Computed values

ZnKB3O6 (P-1, #2), at 300 kelvin
functional: r2SCAN
median speed (heat carriers along the worst direction): 1.6 km/s